* NbH (Cmme): r2SCAN coherence length without defects in r2SCAN 5825 nm, London penetration depth without defects in r2SCAN 44 nm, product of λ and the phonons' mean square energy in r2SCAN 1315 meV², logarithmic mean energy of the phonons that couple 27.1 meV